Calculated properties

Task: estimate the r2SCAN+rVV10 result for Sr2GaBr (P21/m).
Answer: α_s (opaque sample) 59 %, T_lum (film thickness 10 nm) 42 %, width of the photon-energy range with hyperbolic dispersion 0.00 eV and mean interband ε″ (800–2500 nm) 14